Calculated properties

Task: estimate the PET-OMat, harmonic, at constant volume, on a structure that the potential relaxed and DFT didn't result for RuCr2BaO6 in C2/m.
Answer: harmonic heat capacity at 298 K by a learned potential 197 J/(mol K)

Q: What does a learned potential, harmonic, at constant volume, without any electrons' part, on a structure that the potential relaxed and DFT didn't give for Sc3Li2P3S in P3m1?
A: The harmonic heat capacity at 298 K by a learned potential is 192.6 J/(mol K).

Task: estimate the PET-MAD, harmonic, at constant volume, on a structure that the potential relaxed and DFT didn't result for AuZn2SbO6 in Pbam.
Answer: harmonic heat capacity at 298 K by a learned potential 191 J/(mol K)

Q: What does PET-OMat, harmonic, at constant volume, on a structure that the potential relaxed and DFT didn't give for SnHfCoO6 in P321?
A: The harmonic heat capacity at 298 K by a learned potential is 170.1 J/(mol K).